DFT results

r2SCAN run on sodium hexafluoroscandate (Na3ScF6) (P21/c, #14) finished: unit cell volume (Z = 2) = 257.8 Å³, volume per atom = 12.89 Å³
PBE+D3(BJ) run on MoSSe (P-3m1, #164) finished: unit cell volume = 110.9 Å³, number of atoms in the cell = 6, volume per atom = 18.48 Å³
r2SCAN run on Gd2HfN3 (C2/m, #12) finished: unit cell volume = 332.2 Å³, number of formula units Z = 4, volume per atom = 13.84 Å³
MACE-MPA-0 (machine-learned potential) run on LaAl2NbO7 (Cmcm, #63) finished: unit cell volume (44 atoms) = 543.3 Å³
r2SCAN+rVV10 run on LaBi2 (Cmcm, #63) finished: unit cell volume = 383.6 Å³, number of atoms in the cell = 12
r2SCAN run on Sc(OH)2Br (C2/m) finished: unit cell volume (24 atoms) = 360.2 Å³, volume per atom = 15.01 Å³
r2SCAN run on ZrNbCN (P63mc, #186) finished: unit cell volume = 93.44 Å³, number of formula units Z = 2, volume per atom = 11.68 Å³
MACE-MPA-0 (machine-learned potential) run on Hg3ZnTe4 (Pc, #7) finished: unit cell volume (16 atoms) = 561.9 Å³, volume per atom = 35.12 Å³